DFT results

[r2SCAN] AuSr2Sb (Fm-3m, No. 225), carriers: electrons, level: amset, length: 16, thickness: 5, oxide: 1, gates: 2, supply: 0.7, off: -8 (remark: with a gap too narrow to bar tunnelling): subthreshold swing of the n-type transistor = 77 mV per decade, drain-induced barrier lowering of the n-type transistor = 100 mV/V